ZrPoTe2Cl6 in P2; HSE06 with spin-orbit coupling; Rashba coefficient of the valence edge in HSE06: 1.01 eV Å; overall share of the conduction edge's spins on one axis in HSE06: 81 %; excess of the least direct gap over the band gap with spin-orbit coupling in HSE06: 0.06 eV; overall share of the valence edge's spins on one axis in HSE06: 81 %; valley splitting of the valence edge in HSE06: 0.000 meV